Ga4CoCa (Pmma) | r2SCAN (remark: metallic, and in good metals electrons carry most of the heat) | B/G ratio: 1.54 | longitudinal wave velocity: 4.92 km s⁻¹ | transverse sound velocity: 2.90 km s⁻¹ | average speed of sound: 3.21 km s⁻¹ | Θ_D: 372 K | κ_L,min: 0.90 W m⁻¹ K⁻¹
MgSn2F6 (P21/c), holes | HSE06+SOC | Seebeck coefficient S at T = 900 K and doping concentration 1e+18 cm⁻³: 817 μV/K | Seebeck coefficient S at T = 900 K and doping concentration 1e+19 cm⁻³: 619 μV/K | Seebeck coefficient S at T = 900 K and doping concentration 1e+20 cm⁻³: 420 μV/K | Seebeck coefficient S at T = 900 K and doping concentration 1e+21 cm⁻³: 219 μV/K
Ra2AmReO6 (Fm-3m) | HSE06 | computed E_g: 0.49 eV
amorphous As25Sb5Se41.3Te28.7 | r2SCAN+D3 (remark: a learned potential made the glass) | computed E_g excluding tail states: 1.313 eV
GaMgF5 (C222_1) | HSE06 | high-frequency relative permittivity: 2.08 | refractive index: 1.44 | optical anisotropy Δn: 0.019 | normal-incidence reflectance below the band gap: 0.033 | α_e: 4.85 Å³ per formula unit
Sr2TeS (R-3m) | HSE06 | computed minimum vertical gap between the valence and conduction bands: 3.10 eV | computed E_g (with SOC): 2.15 eV | computed direct band gap with SOC: 3.00 eV
In3RhMgLa (Pmma) | r2SCAN | bulk resistivity times mean free path along the axis where the product is largest: 22.5 ×10⁻¹⁶ Ω m²
Cd4MgSeTe4 (Imm2) | LDA | atomic volume: 31.9 Å³/atom
WTb3B7 (Cmcm), free carriers (electrons) | HSE06 | Seebeck coefficient S at T = 600 K and doping concentration 1e+18 cm⁻³: -9 μV/K | Seebeck coefficient S at T = 600 K and doping concentration 1e+19 cm⁻³: -10 μV/K | Seebeck coefficient S at T = 600 K and doping concentration 1e+20 cm⁻³: -17 μV/K | Seebeck coefficient S at T = 600 K and doping concentration 1e+21 cm⁻³: -46 μV/K
Cu2LaSi (P6_3/mmc) | r2SCAN | 3p orbital population per Si atom (occupied states): 3.4 | centre of gravity of the occupied Si 3p states with respect to the Fermi energy: -3.23 eV
R3m MoS2(0001) on F-43m InP(110), fit 3 | r2SCAN+rVV10 | work of interfacial separation: 0.253 J/m^2 | shortest distance across the interface: 3.12 Å | potential step due to the interface dipole: 0.0853 eV
BaSrGa4 (F-43m) | r2SCAN | formation energy from the elements: -0.41 eV/atom
Zn2Au4Ag5 (P2/m) | r2SCAN | ε′(633 nm): -16 | optical dielectric constant (imaginary part, 633 nm): 9.0
SnY6Ge2Te3 (C2/m) | r2SCAN+rVV10 | mean Bader charge on yttrium atoms: 1.72 e | mean Bader charge on tin atoms: -1.90 e | mean Bader charge on germanium atoms: -2.10 e | mean Bader charge on tellurium atoms: -1.40 e
(01-12) Pb4AsP3 surface (R-3) | r2SCAN+rVV10 | surface energy σ: 0.45 J/m^2
Cu7TlO4 (C2/m) | r2SCAN | CBM effective mass: 0.23 m0
Zn2Au4AgCu (R-3m) | r2SCAN | K_0: 135 GPa
Cu2RbF4 (I4_1/a) | HSE06 | computed spin-resolved band gap (one channel): 3.99 eV
VK2Cl5Br (I4mm) | PET-OMat-S (machine-learned potential) (remark: without LO-TO splitting) | highest-frequency Γ mode without LO–TO splitting: 316 cm-1
Sn9Eu5Li6 (Cmcm) | r2SCAN | mean Bader charge on lithium atoms: 0.85 e | mean Bader charge on europium atoms: 1.25 e | mean Bader charge on tin atoms: -1.26 e
(1 1 0) V3Al2O6 surface (C2/m) | r2SCAN+U | surface energy σ: 1.59 J/m^2
Cr3VB2 (Fmm2), uniaxial strain ∥ [001]: +0.8% | PBEsol (remark: without LO-TO splitting) | highest-frequency Γ mode without LO–TO splitting: 683 cm-1
Ga4Y2Sr6O15 (C2), free carriers (electrons) | HSE06+SOC | Seebeck coefficient S at T = 900 K and doping concentration 1e+18 cm⁻³: -522 μV/K | Seebeck coefficient S at T = 900 K and doping concentration 1e+19 cm⁻³: -326 μV/K | Seebeck coefficient S at T = 900 K and doping concentration 1e+20 cm⁻³: -147 μV/K
CuHf4Si4 (C2/m) | r2SCAN | volume-specific absorption cross-section σ_abs/V of a small sphere in H₂O (400–700 nm): 13 μm²/μm³ | volume-specific absorption cross-section σ_abs/V of a small sphere in H₂O (700–1350 nm): 4.6 μm²/μm³